{"formula": "Pt₇Cu₂", "sg": "P3̄1m", "case": "neutral vacant copper site (VCu), supercell of 27 atoms, under platinum-rich conditions", "xc": "r2SCAN", "ΔEf [eV]": 0.76}
{"formula": "TiAl₂", "sg": "P6₃/mmc", "case": "neutral vacant titanium site (VTi), supercell of 36 atoms, under titanium-rich conditions", "xc": "optB88-vdW", "remark": "doubtful: it includes the strain energy of another functional's geometry", "ΔEf [eV]": 2.62}
{"formula": "cupromolybdite (Cu₃Mo₂O₉)", "case": "neutral vacant copper site (VCu), 4a position, fractional coordinates 0, 0, 0, copper-rich environment", "xc": "r2SCAN", "ΔEf [eV]": 2.99}
{"formula": "Pb₇SnS₈", "sg": "P4/mmm", "case": "neutral vacant lead site (VPb) (site 1 of 4), relative to the pure elements, supercell of 32 atoms", "xc": "AM05", "remark": "doubtful: a reported test of magnetic order or of stability may not show what is said of it", "ΔEf [eV]": 2.06}
{"formula": "RbScS₂O₈", "sg": "P3̄", "case": "neutral hydrogen interstitial (Hᵢ), relative to the pure elements, supercell of 36 atoms", "xc": "r2SCAN", "ΔEf [eV]": 2.28}
{"formula": "KLiZnTe₂", "sg": "I4̄m2", "case": "neutral native lithium interstitial (Liᵢ), relative to the pure elements, supercell of 25 atoms", "xc": "r2SCAN", "ΔEf [eV]": 1.09}
{"formula": "Cd₃ZnSn₂O₈", "sg": "Imm2", "case": "neutral antisite zinc on the cadmium sublattice (ZnCd) (6-fold site), relative to the pure elements, supercell of 28 atoms", "xc": "MACE-MPA-0 (machine-learned potential)", "ΔEf [eV]": -0.74}
{"formula": "chalcopyrite MgSiP₂", "case": "neutral vacant phosphorus site (VP), P-rich chemical potentials", "xc": "r2SCAN", "ΔEf [eV]": 3.29}